{"compound": "NaBeP", "space_group": "P63/mmc", "method": "r2SCAN+rVV10", "unit-cell volume (Z = 2) [Å³]": 100.9}
{"compound": "CsLiO", "space_group": "P63/mmc, no. 194", "method": "PBE", "unit-cell volume (6 atoms) [Å³]": 108.7}
{"compound": "In2CO", "space_group": "P3m1, no. 156", "method": "MACE-MPA-0 (machine-learned potential)", "unit-cell volume [Å³]": 67.13, "number of atoms in the cell": 4}
{"compound": "In2HfBr6", "space_group": "C2/m, no. 12", "method": "PET-MAD-S 1.6 (machine-learned potential)", "unit-cell volume [Å³]": 590.8, "number of atoms in the cell": 18}
{"compound": "ZrS2Br2", "space_group": "C2/m", "method": "LDA", "unit-cell volume [Å³]": 488.2, "number of formula units Z": 4}
{"compound": "InGaNAs", "space_group": "P3m1, no. 156", "method": "PBEsol", "unit-cell volume (4 atoms) [Å³]": 75.44}
{"compound": "Ra2SrPtO6", "space_group": "Fm-3m, no. 225", "method": "PET-MAD-S 1.6 (machine-learned potential)", "unit-cell volume (40 atoms) [Å³]": 652.0}
{"compound": "Cs2Ge2O3", "space_group": "R-3m", "method": "MACE-MPA-0 (machine-learned potential)", "unit-cell volume (hexagonal axes, Z = 3) [Å³]": 550.7}